Simulation summary

r2SCAN+rVV10 run on half-Heusler LuNiSb finished: volume of the conventional unit cell = 238.2 Å³, number of atoms in the cell = 12